- NbWMoS6 (P3m1): PBEsol+DMFT electronic heat capacity coefficient γ 6.678 mJ/(mol K²)
- LaNi4Zn2 (I4/mmm, tetragonal): DFT-r2SCAN energy above hull 114 meV/atom, cohesive energy 3.85 eV/atom, states at Fermi level 0.62 per eV per atom, unenhanced Sommerfeld coefficient 10.22 mJ/(mol K²), density 8.46 g/cm³
- h-TiAl2, +6.75% shear deformation between [001] and [010]: PBEsol+DMFT electronic heat capacity coefficient γ 3.243 mJ/(mol K²)
- Fe3GaC (R-3m): DFT-r2SCAN energy above hull 134 meV/atom, cohesive energy 4.86 eV/atom, states at Fermi level 0.45 per eV per atom, unenhanced Sommerfeld coefficient 5.30 mJ/(mol K²), density 7.34 g/cm³
- SmIr2Si2 (I4/mmm, tetragonal): DFT-r2SCAN vibrational entropy (50 K) 13.0 J/(mol K), vibrational entropy (100 K) 46.0 J/(mol K), vibrational entropy (200 K) 103.5 J/(mol K), vibrational entropy (298 K) 145.5 J/(mol K), vibrational entropy (600 K) 227.5 J/(mol K), vibrational entropy (1000 K) 290.0 J/(mol K)
- HfRuRhIn (P42/mmc, tetragonal): PBEsol+DMFT electronic heat capacity coefficient γ 2.228 mJ/(mol K²)
- RuB, (11-20) film, about 7 Å thick, with Fe for the outermost Ru: PBEsol+DMFT electronic heat capacity coefficient γ 19.370 mJ/(mol K²)
- TiV5 (P-1, triclinic): PBEsol+DMFT at 600 K with a fixed double counting magnetic ions' share of the states at the poorer edge of the gap by DMFT, taken as 0 if there is no gap or a wide band sets it 0.00 %, electronic heat capacity coefficient by DMFT 24.18 mJ/(mol K²)